{"formula": "Ti6GaAl5", "sg": "P2/m", "xc": "r²SCAN", "mean Bader charge (Ti) [e]": 0.81, "mean Bader charge (Ga) [e]": -1.41, "mean Bader charge (Al) [e]": -0.68}
{"formula": "tetragonal K3ZnCl5", "sg": "I4/mcm, tetragonal", "xc": "r2SCAN+rVV10", "volume [Å³/atom]": 26.6}
{"formula": "rhombohedral AgSn2TeS3", "sg": "R-3m, rhombohedral", "case": "positive charge carriers (holes)", "xc": "HSE06 + spin-orbit coupling", "Seebeck coefficient at 300 K (doping 1e+18 per cm³) [μV/K]": 603, "Seebeck coefficient at 300 K (doping 1e+19 per cm³) [μV/K]": 405, "Seebeck coefficient at 300 K (doping 1e+20 per cm³) [μV/K]": 209, "Seebeck coefficient at 300 K (doping 1e+21 per cm³) [μV/K]": 53}
{"formula": "triclinic CuWO4", "sg": "P-1", "case": "gap: own, wavelength: 248, period: 100, width: 30, height: 150", "xc": "r2SCAN, with independent particles", "film's refractive index n at 248 nm": 2.22, "film's extinction coefficient k at 248 nm": 1.30}
{"formula": "monoclinic ordered K1.5Na0.5ThO3", "sg": "C2/c, monoclinic", "xc": "r²SCAN", "electron Frohlich coupling": 2.57, "electron polaron binding [meV]": 152, "electron polaron mass [m_e]": 0.82, "hole Frohlich coupling": 9.12, "mean longitudinal polar phonon [meV]": 57}
{"formula": "triclinic C12H16Br4CuN2", "sg": "P-1, triclinic", "xc": "HSE06", "sizes of the largest moments within atomic spheres (Cu) [μB]": 0.60}
{"formula": "monoclinic Hf2WAl2Ga", "sg": "C2/m, monoclinic", "xc": "HSE06", "volume [Å³/atom]": 17.3}
{"formula": "hexagonal ScNi2Sb", "sg": "P6_3/mmc, hexagonal", "xc": "GGA-PBEsol", "bulk modulus [GPa]": 140}